DFT results

Formula & Symmetry & Functional & Remark & Result \\
\hline
AgPbMgCl5 & C2/c & r2SCAN+rVV10 & - & unit cell volume 828.5 Å³; number of atoms in the cell 32 \\
alpha-CuN3 & - & HSE06 & - & unit cell volume (Z = 8) 586.9 Å³ \\
Al2 Co1 Ti1 & Cmmm, orthorhombic & GGA-PBEsol & doubtful: it relaxed to a cell whose proportions differ from the given one's by over 8% & unit cell volume (Z = 2) 107.8 Å³ \\
Cd1 Cl1 Ni1 P1 & I-4m2, tetragonal & GGA-PBE & - & unit cell volume 318.2 Å³; number of atoms in the cell 16; volume per atom 19.89 Å³ \\
Cu1 Nb1 & P6_3/mmc, hexagonal & GGA-PBEsol & - & unit cell volume 64.02 Å³; number of formula units Z 2; volume per atom 16.00 Å³ \\
In1 Mg8 Pd2 Pt4 Zn1 & P2/m, monoclinic & PET-MAD-S 1.6 (machine-learned potential) & - & unit cell volume (Z = 1) 260.8 Å³ \\
Cd1 Pb2 S1 Se2 & Imm2, orthorhombic & r²SCAN & - & unit cell volume 315.9 Å³; number of atoms in the cell 12 \\
Cd1 Hg1 Se2 & P3m1, trigonal & RPBE & - & unit cell volume 123.6 Å³; number of formula units Z 1 \\
Te4 Ti3 & R-3m, rhombohedral & r2SCAN+rVV10 & - & unit cell volume (hexagonal axes) 552.1 Å³; number of formula units Z 3; volume per atom 26.29 Å³ \\
Al1 Nb5 Sb2 & I4/mcm, tetragonal & r²SCAN & - & unit cell volume (Z = 4) 588.2 Å³; volume per atom 18.38 Å³ \\
Cd1 Hg1 Mg2 S3 Se1 & Pm, monoclinic & HSE06 & - & unit cell volume 200.0 Å³; number of formula units Z 1 \\
Mg1 Te2 Zn1 & P-4m2, tetragonal & GGA-PBEsol & - & unit cell volume 244.3 Å³; number of formula units Z 2 \\
In3 Se4 Tl1 & I422, tetragonal & r²SCAN & - & unit cell volume (Z = 2) 457.3 Å³ \\
H4 N2 Te1 Zn1 & P2_1, monoclinic & GGA-PBE & - & unit cell volume 225.4 Å³; number of formula units Z 2 \\
K2S & Fm-3m & GGA-PBE & - & unit cell volume 416.3 Å³; number of atoms in the cell 12 \\
Li2SnGeTe4 & Fmm2 & r²SCAN & - & unit cell volume 1018 Å³; number of atoms in the cell 32 \\